{"compound": "hexagonal MgSe", "space_group": "P6₃/mmc", "method": "G0W0@r2SCAN (with r2SCAN's spin-orbit coupling added)", "computed smallest direct gap from G0W0 with spin-orbit coupling [eV]": 4.10, "computed difference between the direct and fundamental band gaps (G0W0+SOC) [eV]": 0.37}
{"compound": "ZnC5PO3NH6Cl2", "space_group": "P21/c", "method": "G0W0@r2SCAN (with r2SCAN's spin-orbit coupling added)", "computed smallest direct gap from G0W0 with spin-orbit coupling [eV]": 6.38, "computed difference between the direct and fundamental band gaps (G0W0+SOC) [eV]": 0.02}
{"compound": "defect chalcopyrite HgAl2Se4", "space_group": "I-4", "method": "G0W0@r2SCAN (with r2SCAN's spin-orbit coupling added)", "computed smallest direct gap from G0W0 with spin-orbit coupling [eV]": 2.81, "computed difference between the direct and fundamental band gaps (G0W0+SOC) [eV]": 0.00}
{"compound": "rhombohedral BiGeTe₃", "space_group": "R-3", "method": "G0W0@r2SCAN (with r2SCAN's spin-orbit coupling added)", "computed smallest direct gap from G0W0 with spin-orbit coupling [eV]": 0.44, "computed difference between the direct and fundamental band gaps (G0W0+SOC) [eV]": 0.00}
{"compound": "normal spinel MgGa₂O₄", "method": "G0W0@r2SCAN (with r2SCAN's spin-orbit coupling added)", "computed smallest direct gap from G0W0 with spin-orbit coupling [eV]": 6.00, "computed difference between the direct and fundamental band gaps (G0W0+SOC) [eV]": 0.00}
{"compound": "Ba3In2O6", "space_group": "I4/mmm", "method": "G0W0@r2SCAN (with r2SCAN's spin-orbit coupling added)", "computed smallest direct gap from G0W0 with spin-orbit coupling [eV]": 3.08, "computed difference between the direct and fundamental band gaps (G0W0+SOC) [eV]": 0.55}
{"compound": "rock-salt CaO", "space_group": "Fm-3m", "method": "G0W0@r2SCAN", "computed smallest direct gap from G0W0 with spin-orbit coupling [eV]": 6.90, "computed difference between the direct and fundamental band gaps (G0W0+SOC) [eV]": 0.45}
{"compound": "CaMg2N2", "space_group": "P-3m1", "method": "G0W0@r2SCAN", "computed smallest direct gap from G0W0 with spin-orbit coupling [eV]": 3.77, "computed difference between the direct and fundamental band gaps (G0W0+SOC) [eV]": 0.00}